Calculated properties

r²SCAN gives AgNi(SeO4)2 (space group P-1, No. 2) a formation enthalpy of -0.68 eV per atom.